When cubic ThP(100) deposited on orthorhombic Cu2SnTe3(010) is calculated with r2SCAN+rVV10, the W_sep is 0.841 J/m², the shortest interatomic distance across the interface is 2.29 Å and the contact potential difference is -1.66 eV. When rhombohedral InSe(0001) deposited on hexagonal BaAgP(0001) is calculated with r2SCAN+rVV10, the W_sep is 0.48 J/m², the shortest interatomic distance across the interface is 3.21 Å and the interface dipole is 2.41 eV. When cubic LaP(100) deposited on cubic Sc2O3(100) is calculated with r2SCAN+rVV10, the W_sep is 1.39 J/m², the shortest interatomic distance across the interface is 2.26 Å and the interface dipole is 1.24 eV. When monoclinic Ag2SiS3(10-1) deposited on hexagonal MoSe2(0001) is calculated with r2SCAN+rVV10, the W_sep is 0.23 J/m², the shortest interatomic distance across the interface is 2.83 Å and the interface dipole is 0.32 eV. When Na(110) in contact with TiSi(110) is calculated with r2SCAN+rVV10, the W_sep is 1.10 J/m², the work of adhesion (capped at twice the metal surface energy) is 0.53 J/m², the wetting angle is 0 degrees and the metal–substrate distance is 2.14 Å. When cubic ZnSe(111)A deposited on trigonal Ge2As2Te5(0001) is calculated with r2SCAN+rVV10, the W_sep is 0.40 J/m², the shortest interatomic distance across the interface is 2.95 Å and the interface dipole is 0.49 eV. We ran r2SCAN+rVV10 on rhombohedral KPrS2(10-14) deposited on cubic SrS(100) and found that its W_sep is 1.05 J/m², its shortest interatomic distance across the interface is 2.93 Å and its interface dipole is 0.198 eV. When orthorhombic GeF2(100) deposited on orthorhombic ZnSiN2(010) is calculated with r2SCAN+rVV10, the W_sep is 1.19 J/m², the shortest interatomic distance across the interface is 1.66 Å and the interface dipole is -0.143 eV. We ran r2SCAN+rVV10 on orthorhombic W2C(111) deposited on orthorhombic Mo2C(111) and found that its W_sep is 6.90 J/m², its shortest interatomic distance across the interface is 2.08 Å and its contact potential difference is 0.308 eV. We ran r2SCAN+rVV10 on cubic FeS2(100) deposited on cubic Si(100) and found that its W_sep is 1.57 J/m², its shortest interatomic distance across the interface is 2.35 Å and its interface dipole is -0.0333 eV. When tetragonal Cs2HgO2(001) deposited on rhombohedral GeTe(11-20) is calculated with r2SCAN+rVV10, the W_sep is 0.249 J/m², the shortest interatomic distance across the interface is 3.70 Å and the interface dipole is -1.35 eV. We ran r2SCAN+rVV10 on tetragonal MnPt(110) deposited on orthorhombic ZrSi2(021) and found that its W_sep is 3.36 J/m², its shortest interatomic distance across the interface is 2.31 Å and its contact potential difference is -0.409 eV.